| crystal | symmetry | functional | result | experiment |
|---|---|---|---|---|
| VTe3 (vanadium telluride) | No. 14 | r²SCAN+rVV10 | shear modulus μ 17.5 GPa; elastic modulus (E) 44.1 GPa; Poisson coefficient 0.26; density 6.30 g cm⁻³; B 27.0 GPa; universal elastic anisotropy (A_U) 2.9 | - |
| Al13Ti3O21 | P-3 | r2SCAN | shear modulus μ 140 GPa; elastic modulus (E) 350 GPa | - |
| laitakarite (Bi4SSe2) | - | r²SCAN+rVV10 | shear modulus μ 19.1 GPa; elastic modulus (E) 49.1 GPa; Poisson coefficient 0.28; density 8.13 g cm⁻³; B 34.3 GPa; universal elastic anisotropy (A_U) 2.3 | density = 8.12 g/cm³ (laitakarite) |
| BiScIrO6 (bismuth scandium iridium oxide) | No. 163 | r2SCAN | shear modulus μ 60.7 GPa; elastic modulus (E) 157 GPa; Poisson coefficient 0.29; density 7.64 g cm⁻³; B 119 GPa; universal elastic anisotropy (A_U) 0.63 | - |
| Ba-Rh-Ag compound Ba7Rh2Ag2 | No. 2 | r2SCAN | shear modulus μ 6.3 GPa; elastic modulus (E) 17.0 GPa; Poisson coefficient 0.34; density 5.40 g cm⁻³; B 16.6 GPa; universal elastic anisotropy (A_U) 3.4 | - |
| MAX-phase GaNTi2 | - | r2SCAN | shear modulus μ 118 GPa; elastic modulus (E) 288 GPa | - |
| Ta-Fe-Co-Be compound TaFeCoBe | No. 216 | r2SCAN | shear modulus μ 133 GPa; elastic modulus (E) 336 GPa | - |
| HfNb3Co8 | R3m | r2SCAN | shear modulus μ 88.0 GPa; elastic modulus (E) 230 GPa; Poisson coefficient 0.31; density 9.78 g cm⁻³; B 201 GPa; universal elastic anisotropy (A_U) 0.57 | - |